wurtzite silver(I) iodide; DFT-PBEsol; calculated smallest valence-to-conduction band gap at the same k-point: 1.233 eV; vs lab value: band gap 2.8 eV (wurtzite, 300 K)
ZrPtSn [F-43m], interstitial H; r²SCAN+rVV10, against HSE06's band edges; donor ionisation energy (EC − ED): 0.38 eV; EA − EV: 0.94 eV; depth of the defect's deepest level from the nearer band edge: 0.38 eV
tetragonal AgBaTeF [No. 129]; r²SCAN+rVV10 with independent particles and HSE06's gap, where absorption reaches 1 per μm; optical absorption edge taken at α = 1 μm⁻¹: 2.57 eV
orthorhombic YPoSe [No. 71]; r²SCAN+rVV10; formation energy per atom: -1.54 eV atom⁻¹
NaLiNi2Ge2 [P4mm]; DFT-r2SCAN; density: 4.71 g/cm³; energy above the lowest-energy combination of other phases: 46 meV atom⁻¹; cohesion energy: 3.56 eV atom⁻¹; DOS(EF): 0.36 per eV per atom
cubic NaRhO2 (sodium rhodium oxide) [No. 227], gap: G0W0, wavelength: 589, thickness: 500; an independent-particle absorption spectrum (r²SCAN, shifted to G0W0's gap); calculated blueshift of the optical absorption onset from the electronic band gap: 0.12 eV; polarization-dependent absorption edge shift: 0.00 eV; abs. coeff. (589 nm): 0.00 per μm; photovoltaic efficiency limit for an absorber thickness of 500 nm: 3.1 %; refractive index at 589 nm: 2.48; optical anisotropy Δn (589 nm): 0.000
rhombohedral InCrSe3 (indium chromium selenide) [No. 160]; r²SCAN+rVV10; formation energy per atom: -0.68 eV atom⁻¹
orthorhombic Sr2ScAlO5 (strontium scandium aluminum oxide) [No. 46]; DFT-HSE06; calculated direct band gap: 4.91 eV